DFT results

1. SrMg$_9$Al$_3$ (C2/m, monoclinic): DFT-r2SCAN energy width ΔE of the hyperbolic window 0.00 eV, avg. Im ε$_{inter}$ for λ from 800 to 2500 nm 72
2. YSc$_2$Ga$_2$ (P4/mbm, tetragonal): DFT-r2SCAN energy width ΔE of the hyperbolic window 0.00 eV, avg. Im ε$_{inter}$ for λ from 800 to 2500 nm 42
3. Sr$_3$Zn$_2$In$_2$ (C2/m, monoclinic): DFT-r2SCAN energy width ΔE of the hyperbolic window 0.00 eV, avg. Im ε$_{inter}$ for λ from 800 to 2500 nm 30
4. Pt$_2$Sn (I4/mmm, tetragonal): DFT-r2SCAN energy width ΔE of the hyperbolic window 0.00 eV, avg. Im ε$_{inter}$ for λ from 800 to 2500 nm 14
5. Sc$_5$RhIr$_4$ (P4/mmm, tetragonal): DFT-r2SCAN energy width ΔE of the hyperbolic window 0.00 eV, avg. Im ε$_{inter}$ for λ from 800 to 2500 nm 59
6. Zr4ZnGa (I422): DFT-r2SCAN energy width ΔE of the hyperbolic window 0.00 eV, avg. Im ε$_{inter}$ for λ from 800 to 2500 nm 50
7. LaSnGe$_2$ (P4/mmm, tetragonal): DFT-r2SCAN energy width ΔE of the hyperbolic window 0.00 eV, avg. Im ε$_{inter}$ for λ from 800 to 2500 nm 52
8. La5AsS5 (C2/m): r2SCAN+rVV10 energy width ΔE of the hyperbolic window 0.00 eV, avg. Im ε$_{inter}$ for λ from 800 to 2500 nm 2.9
9. Cu8GaAl2 (C2/m): DFT-r2SCAN energy width ΔE of the hyperbolic window 0.00 eV, avg. Im ε$_{inter}$ for λ from 800 to 2500 nm 25
10. ordered Cu$_2$Sn$_{0.5}$Ge$_{0.5}$ (Cmcm, orthorhombic): DFT-r2SCAN energy width ΔE of the hyperbolic window 0.00 eV, avg. Im ε$_{inter}$ for λ from 800 to 2500 nm 53
11. ScRuSn$_2$ (I4/mmm, tetragonal): DFT-r2SCAN energy width ΔE of the hyperbolic window 0.00 eV, avg. Im ε$_{inter}$ for λ from 800 to 2500 nm 44
12. Sc$_2$CoNi$_3$ (R$\bar{3}$m, rhombohedral): DFT-r2SCAN energy width ΔE of the hyperbolic window 0.00 eV, avg. Im ε$_{inter}$ for λ from 800 to 2500 nm 51
13. Sc$_4$Pd$_3$Ga$_{16}$ (P4/mmm, tetragonal): DFT-r2SCAN energy width ΔE of the hyperbolic window 0.00 eV, avg. Im ε$_{inter}$ for λ from 800 to 2500 nm 41
14. SrAg$_6$Zn$_2$ (P4/mmm, tetragonal): DFT-r2SCAN energy width ΔE of the hyperbolic window 0.00 eV, avg. Im ε$_{inter}$ for λ from 800 to 2500 nm 47
15. Ca$_2$AuIn (P4/mmm, tetragonal): DFT-r2SCAN energy width ΔE of the hyperbolic window 0.00 eV, avg. Im ε$_{inter}$ for λ from 800 to 2500 nm 30
16. Sr$_2$InGa$_2$ (P4/mbm, tetragonal): DFT-r2SCAN energy width ΔE of the hyperbolic window 0.19 eV, avg. Im ε$_{inter}$ for λ from 800 to 2500 nm 25
17. Hg$_2$GaBr (P2$_1$/m, monoclinic): r2SCAN+rVV10 energy width ΔE of the hyperbolic window 0.34 eV, avg. Im ε$_{inter}$ for λ from 800 to 2500 nm 3.0
18. Cs$_4$AgSb$_2$Cl$_{12}$ (R$\bar{3}$m, rhombohedral): r2SCAN+rVV10 energy width ΔE of the hyperbolic window 0.00 eV, avg. Im ε$_{inter}$ for λ from 800 to 2500 nm 2.3
19. HfZr8 (I4/mmm): DFT-r2SCAN energy width ΔE of the hyperbolic window 0.00 eV, avg. Im ε$_{inter}$ for λ from 800 to 2500 nm 29
20. Sr2Ag4GaSn3 (P-4m2): DFT-r2SCAN energy width ΔE of the hyperbolic window 0.00 eV, avg. Im ε$_{inter}$ for λ from 800 to 2500 nm 30
21. BaCaNiZn (R3m, rhombohedral): r2SCAN+rVV10 energy width ΔE of the hyperbolic window 0.00 eV, avg. Im ε$_{inter}$ for λ from 800 to 2500 nm 36
22. SrY$_4$Rh$_5$ (P4/mmm, tetragonal): DFT-r2SCAN energy width ΔE of the hyperbolic window 0.00 eV, avg. Im ε$_{inter}$ for λ from 800 to 2500 nm 29
23. Ca2MgZn (Cmcm): DFT-r2SCAN energy width ΔE of the hyperbolic window 0.00 eV, avg. Im ε$_{inter}$ for λ from 800 to 2500 nm 30
24. Y4AuAl3 (P4/mmm): DFT-r2SCAN energy width ΔE of the hyperbolic window 0.00 eV, avg. Im ε$_{inter}$ for λ from 800 to 2500 nm 32